First-principles data

DFT (r2SCAN) predicts that CaCuAu11 (space group C2/m) has a calculated band-gap energy (incl. SOC) of 0.00 eV.
DFT (r2SCAN) gives tetragonal GaHf₄Ge (space group I422) a calculated band-gap energy (incl. SOC) of 0.00 eV.